According to AMSET without the carriers' screening of phonons (r2SCAN's bands fitted to HSE06's, with spin-orbit coupling), tetragonal ZnAg2GeTe4 in I-4, No. 82 has an n-type carrier mobility at room temperature computed with AMSET of 362 cm²/(V s), an AMSET thermopower at n = 10¹⁹ cm⁻³ and T = 300 K of -219 uV/K, a μ_e (AMSET, 300 K, second-best axis) of 365 cm²/(V s), an intrinsic electron–polar-phonon scattering rate at room temperature of 14.1 per ps, a relative contribution of polar optical phonons to electron scattering in the pure crystal at room temperature of 83 % and an n-type electrical conductivity from AMSET at a carrier density of 10¹⁹ cm⁻³ and T = 300 K of 318 S/cm.